Computed values

Within DFT-r2SCAN, GaIrSe₃ [Pnma] is found to have a valence-band Fröhlich constant of 0.529, a binding energy E_pol of a hole polaron of 12 meV, a polaron mass for holes of 1.0 mₑ and an averaged LO-phonon energy ELO of 22 meV.
GaNbO4 [Pnc2] was studied in DFT-r2SCAN, where its valence-band Fröhlich constant equals 3.89, its binding energy E_pol of a hole polaron equals 318 meV and its averaged LO-phonon energy ELO equals 77 meV.
BaV2O6 [P21/c] was studied in DFT-r2SCAN, where its valence-band Fröhlich constant equals 4.74, its binding energy E_pol of a hole polaron equals 244 meV and its averaged LO-phonon energy ELO equals 51 meV.
Within DFT-r2SCAN, CaZr(AsO4)2 [I-4m2] is found to have a valence-band Fröhlich constant of 4.85, a binding energy E_pol of a hole polaron of 357 meV, a polaron mass for holes of 13 mₑ and an averaged LO-phonon energy ELO of 68 meV.
CuRhSnS4 [Imma] was studied in DFT-r2SCAN, where its valence-band Fröhlich constant equals 0.416, its binding energy E_pol of a hole polaron equals 10 meV, its polaron mass for holes equals 0.85 mₑ and its averaged LO-phonon energy ELO equals 25 meV.
Zn₂(SeO₃)F₂ [Pnma] was studied in DFT-r2SCAN, where its valence-band Fröhlich constant equals 8.44 and its averaged LO-phonon energy ELO equals 53 meV.
Within DFT-r2SCAN, Cs₂LiVO₄ [Cmc2₁] is found to have a valence-band Fröhlich constant of 13.9 and an averaged LO-phonon energy ELO of 32 meV.
Ba₂SrCaTe₄ [P2/m] was studied in r2SCAN+rVV10 and r2SCAN, where its valence-band Fröhlich constant equals 1.64, its binding energy E_pol of a hole polaron equals 34 meV, its polaron mass for holes equals 0.66 mₑ and its averaged LO-phonon energy ELO equals 20 meV.